We ran r2SCAN on Ba₂PdCuN (space group P4/mmm, tetragonal) and found that its unit cell volume is 117.9 Å³ and its number of atoms in the cell is 5.

When InAlP2S8 (space group P222) is calculated with rev-vdW-DF2, the unit cell volume is 321.6 Å³ and the number of atoms in the cell is 12.

When Ga₂AlSb₃ (space group P3m1, trigonal) is calculated with LDA, the unit cell volume (Z = 1) is 168.9 Å³.

When K₃Co₃GeO₈ (space group P4̄, tetragonal) is calculated with r2SCAN+U, the unit cell volume (15 atoms) is 238.8 Å³.

When YScN2 (space group P4/mmm) is calculated with PBE, the unit cell volume is 52.89 Å³ and the number of atoms in the cell is 4.

When MgPdAl (space group Imma) is calculated with r2SCAN, the unit cell volume is 198.5 Å³ and the number of formula units Z is 4.

We ran PBEsol on Pt₇Ge₂Si₂ (space group P3m1, trigonal) and found that its unit cell volume (Z = 1) is 178.1 Å³ and its volume per atom is 16.20 Å³.

We ran r2SCAN+rVV10 on PbGe2S3 (space group Pnma) and found that its unit cell volume is 546.0 Å³ and its number of formula units Z is 4.

When TiSiC₂ (space group P6₃mc, hexagonal) is calculated with r2SCAN, the unit cell volume is 93.51 Å³, the number of formula units Z is 2 and the volume per atom is 11.69 Å³.

We ran MACE-MPA-0 (machine-learned potential) on Cu₆GaSn (space group P6̄m2, hexagonal) and found that its unit cell volume (8 atoms) is 108.8 Å³.

When SrCa(SO₄)₂ (space group P3̄m1, trigonal) is calculated with r2SCAN, the unit cell volume is 177.8 Å³, the number of formula units Z is 1 and the volume per atom is 14.82 Å³.

We ran PBEsol on Y4HfRh5 (space group P4/mmm) and found that its unit cell volume is 188.3 Å³ and its number of atoms in the cell is 10.